{"compound": "hexagonal potassium metaaluminate", "space_group": "P6_3/mmc, no. 194", "method": "DFT (PBEsol)", "conventional cell volume (8 atoms) [Å³]": 88.81}
{"compound": "trigonal Al2N2Ti3V", "space_group": "P-3m1, no. 164", "method": "PET-OMat-S (machine-learned potential)", "cell volume (16 atoms) [Å³]": 206.3}
{"compound": "monoclinic GaLuO3", "space_group": "P2/m, no. 10", "method": "DFT (PBEsol)", "conventional cell volume (10 atoms) [Å³]": 188.4}
{"compound": "orthorhombic AlCuTi2", "space_group": "Pmmm, no. 47", "method": "r2SCAN meta-GGA", "unit cell volume (Z = 1) [Å³]": 60.14, "volume per atom [Å³]": 15.04}
{"compound": "tetragonal Co2FeMn", "space_group": "I-4m2, no. 119", "method": "MEAM (force field)", "remark": "not the ground state", "cell volume V [Å³]": 91.60, "number of formula units Z": 2}
{"compound": "cubic O3PbRu", "space_group": "Pm-3m, no. 221", "method": "r2SCAN meta-GGA", "unit cell volume [Å³]": 62.23, "number of atoms in the cell": 5}
{"compound": "TiSnPtTe6", "space_group": "Cm", "method": "rev-vdW-DF2", "unit cell volume [Å³]": 510.5, "number of formula units Z": 2}
{"compound": "orthorhombic In3PSb2", "space_group": "Pmm2, no. 25", "method": "DFT (PBEsol)", "unit cell volume [Å³]": 375.5, "number of atoms in the cell": 12}